When Na2PdIBr6 [P1] is calculated with r²SCAN+rVV10 shifted to the HSE06 gap, the calculated excess of the optical onset over the energy gap is 0.19 eV, the photon energy hν at the 10 per micron onset of direct absorption is 1.87 eV, the direct absorption coefficient at 589 nm is 17 per μm and the ideal solar cell efficiency η (thickness L = 0.5 μm, direct absorption) is 25.7 %. When CsRb4P4 [C2/m] is calculated with r²SCAN+rVV10 shifted to the HSE06 gap, the calculated excess of the optical onset over the energy gap is 0.40 eV, the photon energy hν at the 10 per micron onset of direct absorption is 0.92 eV, the direct absorption coefficient at 589 nm is 1.9 per μm and the ideal solar cell efficiency η (thickness L = 0.5 μm, direct absorption) is 11.4 %. When K2Dy2PaS6 [C2/m] is calculated with r²SCAN+rVV10 shifted to the HSE06 gap (remark: 4f levels left out), the calculated excess of the optical onset over the energy gap is 0.04 eV, the direct absorption coefficient at 589 nm is 5.2 per μm and the ideal solar cell efficiency η (thickness L = 0.5 μm, direct absorption) is 19.2 %. When CsNaP3 [Fmmm] is calculated with r²SCAN+rVV10 shifted to the HSE06 gap, the calculated excess of the optical onset over the energy gap is 0.63 eV, the photon energy hν at the 10 per micron onset of direct absorption is 1.87 eV, the direct absorption coefficient at 589 nm is 24 per μm and the ideal solar cell efficiency η (thickness L = 0.5 μm, direct absorption) is 11.0 %. When NaMnPdO4 [Imma] is calculated with r²SCAN+U shifted to the HSE06 gap, the calculated excess of the optical onset over the energy gap is 0.46 eV, the photon energy hν at the 10 per micron onset of direct absorption is 2.85 eV, the direct absorption coefficient at 589 nm is 0.00 per μm and the ideal solar cell efficiency η (thickness L = 0.5 μm, direct absorption) is 10.1 %. When Cs4BeSb2 [R-3m] is calculated with r²SCAN+rVV10 shifted to the HSE06 gap, the calculated excess of the optical onset over the energy gap is 0.38 eV, the photon energy hν at the 10 per micron onset of direct absorption is 2.34 eV, the direct absorption coefficient at 589 nm is 0.84 per μm and the ideal solar cell efficiency η (thickness L = 0.5 μm, direct absorption) is 16.4 %. We ran r²SCAN+U+rVV10 shifted to the HSE06 gap on CsPbVBr6 [C2] and found that its calculated excess of the optical onset over the energy gap is 0.02 eV, its photon energy hν at the 10 per micron onset of direct absorption is 3.89 eV, its direct absorption coefficient at 589 nm is 0.00 per μm and its ideal solar cell efficiency η (thickness L = 0.5 μm, direct absorption) is 15.3 %. When Na2CuAlAs2 [Ibam] is calculated with r²SCAN shifted to the HSE06 gap, the calculated excess of the optical onset over the energy gap is 0.33 eV, the photon energy hν at the 10 per micron onset of direct absorption is 2.41 eV, the direct absorption coefficient at 589 nm is 3.2 per μm and the ideal solar cell efficiency η (thickness L = 0.5 μm, direct absorption) is 25.0 %. When Ge2VI6 [C2/m] is calculated with r²SCAN+U+rVV10 shifted to the HSE06 gap, the calculated excess of the optical onset over the energy gap is 0.22 eV, the photon energy hν at the 10 per micron onset of direct absorption is 3.21 eV, the direct absorption coefficient at 589 nm is 0.00 per μm and the ideal solar cell efficiency η (thickness L = 0.5 μm, direct absorption) is 7.8 %. We ran r²SCAN+rVV10 shifted to the HSE06 gap on K2RuBr6 [C2/m] and found that its calculated excess of the optical onset over the energy gap is 0.76 eV, its photon energy hν at the 10 per micron onset of direct absorption is 2.57 eV, its direct absorption coefficient at 589 nm is 0.48 per μm and its ideal solar cell efficiency η (thickness L = 0.5 μm, direct absorption) is 15.0 %. We ran r²SCAN+U+rVV10 shifted to the HSE06 gap on iron(III) bromide [P1] and found that its calculated excess of the optical onset over the energy gap is 0.03 eV, its photon energy hν at the 10 per micron onset of direct absorption is 2.81 eV, its direct absorption coefficient at 589 nm is 0.00 per μm and its ideal solar cell efficiency η (thickness L = 0.5 μm, direct absorption) is 9.1 %. We ran r²SCAN+U shifted to the HSE06 gap on LaAgMgFeO6 [Pc] and found that its calculated excess of the optical onset over the energy gap is 0.05 eV, its photon energy hν at the 10 per micron onset of direct absorption is 1.95 eV, its direct absorption coefficient at 589 nm is 23 per μm and its ideal solar cell efficiency η (thickness L = 0.5 μm, direct absorption) is 31.8 %.